Calculated properties

DFT (r2SCAN) run on MnRaSbF [P4/nmm, tetragonal], (100) slab, 6.7 Å thick film (remark: not the ground state) finished: density of states within about 0.2 eV of the Fermi energy = 0.383 states/eV per atom, spin polarization around the Fermi energy = 80.31 %, highest spin moment of any atom = 3.597 μ_B
DFT-LDA run on intermetallic Pd6AgAl2 [Fmmm, orthorhombic], lattice fixed to that of Pd6CuAl2 finished: density of states within about 0.2 eV of the Fermi energy = 0.349 states/eV per atom
DFT (PBEsol) run on In3S2 (indium sulfide) [R-3m, rhombohedral], lattice fixed to that of Sc3S2 finished: density of states within about 0.2 eV of the Fermi energy = 0.328 states/eV per atom
BEEF-vdW run on iron diboride (FeB2) [R-3m, rhombohedral] finished: density of states within about 0.2 eV of the Fermi energy = 0.635 states/eV per atom
DFT (PBEsol) run on Zn4Pt2InAl [P-6m2] finished: density of states within about 0.2 eV of the Fermi energy = 0.241 states/eV per atom, Voigt–Reuss–Hill shear modulus = 29.44 GPa, modulus of elasticity (Hill average) = 81.93 GPa, elastic stiffness c11 = 192.1 GPa, elastic stiffness c12 = 140.3 GPa, elastic stiffness c13 = 77.66 GPa
HSE12s run on Ba2CuN2 [I4/mmm], (100) surface, 4.0 Å film finished: density of states within about 0.2 eV of the Fermi energy = 0.280 states/eV per atom
r2SCAN+D3(BJ) run on tin ditelluride (SnTe2) [R-3m, rhombohedral], lattice fixed to that of TiTe2 finished: density of states within about 0.2 eV of the Fermi energy = 0.581 states/eV per atom, mean Fermi velocity ⟨v_F⟩ = 6.649 10⁵ m/s
mBEEF run on intermetallic Mo4CrMn3 [P4/mmm, tetragonal] (remark: doubtful) finished: density of states within about 0.2 eV of the Fermi energy = 0.916 states/eV per atom, spin polarization around the Fermi energy = 34.91 %, highest spin moment of any atom = 2.859 μ_B
MS2 run on intermetallic Sr2AuGa3 [P-6m2, hexagonal] finished: density of states within about 0.2 eV of the Fermi energy = 0.641 states/eV per atom
hybrid DFT (HSE06) run on intermetallic AuIn8Bi2 [C2/m, monoclinic], (001) slab, 14.5 Å thick film (remark: doubtful) finished: density of states within about 0.2 eV of the Fermi energy = 0.290 states/eV per atom
DFT-LDA run on orthorhombic tungsten diphosphide finished: density of states within about 0.2 eV of the Fermi energy = 0.181 states/eV per atom
hybrid DFT (HSE06) run on intermetallic Ag2CuZn3 [Cmmm, orthorhombic], (010) slab, 19.0 Å thick film finished: density of states within about 0.2 eV of the Fermi energy = 0.225 states/eV per atom
hybrid DFT (HSE06) run on InNbCu4 [F-43m] finished: density of states within about 0.2 eV of the Fermi energy = 0.202 states/eV per atom, spin polarization around the Fermi energy = 88.54 %, highest spin moment of any atom = 1.689 μ_B
hybrid DFT (HSE06) run on Au2InPd2Sb (gold indium palladium antimonide) [P-4m2, tetragonal] finished: density of states within about 0.2 eV of the Fermi energy = 0.405 states/eV per atom
AM05 run on Al3Cu2AuZrSc2 [Amm2, orthorhombic] finished: density of states within about 0.2 eV of the Fermi energy = 0.684 states/eV per atom
DFT (r2SCAN) run on Ti2CuAg3 [P-6m2], -0.75% biaxial strain in the (11-20) plane finished: density of states within about 0.2 eV of the Fermi energy = 0.689 states/eV per atom, strain energy per atom = 1.366 meV per atom, mean in-plane normal stress in the tension-positive convention = -1.786 GPa